Computed values

According to r2SCAN meta-GGA, Rb<sub>2</sub>ZrO<sub>3</sub> in C2/m has a magnetic moment per formula unit of 0.00 μB. At the r2SCAN meta-GGA level, Bi<sub>6</sub>IrO<sub>12</sub> in R-3 shows a magnetic moment of 0.00 μB/formula unit.